First-principles data

Compound; Symmetry; Theory; Heat of formation [eV/atom]
K3NiOTe; P21; r²SCAN; -1.13
orthorhombic TaW₂Nb; Pmmm, no. 47; PET-OMAD-S (machine-learned potential); -0.03
cubic PaUIr₂; F4̄3m, no. 216; r²SCAN; -0.65
orthorhombic La₂YbRu₂; Cmmm, no. 65; GGA-PBE; -0.06